At the r²SCAN level, La3Ti2N6 [I4/mmm] shows a volume of 15 A^3/atom. According to r²SCAN+rVV10 with HSE06 band edges, Pt2Si(101) on top of SrSiO3(11-1) (remark: this method failed a lab check: a barrier's change between two metals on one substrate) has a φ_Bn of 2.76 eV and a φ_Bp of 3.70 eV. At the r²SCAN level, Ca3Zn4Si4 [Immm] shows a mean ε2 over 800–2500 nm (interband only, no Drude term) of 12. According to r²SCAN, electrons trapped by the film itself in a-O60Y40 (avg. over sites) (remark: the same calculation in HSE06 failed its lab check; a learned potential made the glass) has a charge-state transition level (-/0) referenced to the VBM of 3.91 eV, a charge-state transition level (2-/-) referenced to the VBM of 4.14 eV and a charge-state transition level (2-/0) referenced to the VBM of 4.03 eV. At the HSE level, BaSr2MnO5 [I4/mcm] shows a calculated smallest valence-to-conduction band separation at the same k-point of 2.77 eV. At the DD-PBE0 level, BeMg3SeTe3 [Cm] shows a calculated direct band gap of 3.156 eV. At the r²SCAN level, Ba4Pd3NbO12 [R-3m] shows an occupation n_5p per Ba atom of 5.9, an occupied Ba 5p band centre relative to E_F of -12.54 eV, an occupation n_4d per Pd atom of 7.9, an occupied Pd 4d band centre relative to E_F of -4.93 eV, an occupation n_4d per Nb atom of 2.6 and an occupied Nb 4d band centre relative to E_F of -5.40 eV. According to r²SCAN, FeCoSi [Pnma] (remark: doubtful: it relaxed to a cell whose proportions differ from the given one's by over 8%) has a formation energy of -0.3 eV/atom. According to r²SCAN, AuSc3N2 [P6_3/mmc] has a Fermi-level DOS including spin-orbit effects of 0.43 per eV per atom. According to r²SCAN, TiNbPdAl [P4mm] has a mean Bader basin volume V_Bader of Ti of 12.4 Å³, a mean Bader basin volume V_Bader of Nb of 20.3 Å³, a mean Bader basin volume V_Bader of Pd of 21.1 Å³ and a mean Bader basin volume V_Bader of Al of 10.4 Å³. According to r²SCAN+rVV10, SnGe4Te5 [Immm] has a compression modulus of 51 GPa. According to r²SCAN, BaRh2P2 [I4/mmm] has a relative change in cell parameter a (%) for a relative volume change of 1% of 0.25 and a percent change in lattice parameter c per 1% change in volume of 0.49. At the r²SCAN level, Ir2PdZn8 [Immm] shows a Drude plasma frequency of 4.97 eV, a v_F,rms of 6.88 ×10⁵ m/s, a λ × ρ_0 of 14.3 ×10⁻¹⁶ Ω m², a min. plasma freq. of 3.26 eV, a plasma frequency along the direction where it is highest of 6.42 eV and a ρλ along the most favorable axis of 8.94 ×10⁻¹⁶ Ω m². At the r²SCAN level, La2Pt2Zn3 [C2/m] shows a Re ε_r at 633 nm wavelength of -2.6 and an ε_2 at 633 nm of 19. According to r²SCAN, CuInSeS [I2_12_12_1] has a hole effective mass along [001] of 0.86 m_0, a hole effective mass along the b axis of 0.89 m_0 and a hole effective mass along a of 0.95 m_0. At the r²SCAN+rVV10 with HSE06 band edges level, Pbcn V2C(010) on P63mc AlN(10-10) (remark: this method failed a lab check: a barrier's change between two metals on one substrate) shows a φ_Bn of 2.06 eV and a φ_Bp of 3.58 eV. At the r²SCAN level, Sr2FeScO5 [Cmc2_1] shows a molecular-field ordering temperature of 524 K, a Curie–Weiss temperature of -528 K, a spin wave (SW) bandwidth W_SW of 58 meV and a maximum magnon propagation speed of 29 km s⁻¹. According to r²SCAN with HSE06 band edges, the point defect Vac_O in Ba2InGaO5 [Imma] (at (0.25, 0.01, 0.25), Wyckoff 8g, synthesis conditions most conducive to this defect) (remark: further charges may be stable) has a formation energy with the Fermi level at midgap of 0.11 eV. According to PBEsol+DMFT at 600 K with a fixed double counting, paramagnetic, V3Co2NiSi3 [Amm2] (double counting: fixed, bands: pbesol, kelvin: 600) has a DMFT bandgap E_g in the PM phase of 0.0 eV, a DMFT mass renormalization of 1.69, a DMFT electronic specific heat coefficient per formula unit of 39.5 mJ/(mol K²), a largest screened local moment along one axis from paramagnetic DMFT of 0.71 μ_B and a maximum DMFT instantaneous local moment √⟨m_z²⟩ of 2.01 μ_B. At the r²SCAN level, Cr2CoP3 [Pm] shows a C46 of -9.4 GPa. According to r²SCAN, KPdZrF7 [Pnna] has a mean phonon frequency ⟨ω⟩ for K atoms of 110 1/cm, a mean phonon frequency ⟨ω⟩ for Pd atoms of 163 1/cm, a mean phonon frequency ⟨ω⟩ for Zr atoms of 243 1/cm and a mean phonon frequency ⟨ω⟩ for F atoms of 284 1/cm. According to r²SCAN+rVV10, C15H19CoO [P-1] has an electron density-of-states effective mass of 12 m_0, an effective density of states in the conduction band at 300 K of 1e+21 cm^-3, an energy separation between the two lowest conduction bands of 0.00 eV, a m*_DOS,h of 23 m_0, an effective density of states in the valence band at 300 K of 2.8e+21 cm^-3 and an energy separation between the two highest valence bands of 0.00 eV. At the r²SCAN level, VRh2Zn [Fm-3m] shows a reflectance (λ = 450 nm) of 62 %, a reflectance (λ = 550 nm) of 55 %, a reflectance (λ = 633 nm) of 54 % and a reflectance (λ = 650 nm) of 54 %. At the r²SCAN level, Ge(PO4)F [Pnma] (evaluated at temperature T = 300 K) shows a phonon frequency below which 50% of the heat is carried of 86 1/cm and a phonon frequency below which 90% of the heat is carried of 224 1/cm.